Computed values

| compound | symmetry | case | theory | atomic volume [Å3/atom] |
|---|---|---|---|---|
| AlZn3Mg2 | R-3m | -0.8% biaxial strain in the (0001) plane | DFT-HSE06 | 17.1 |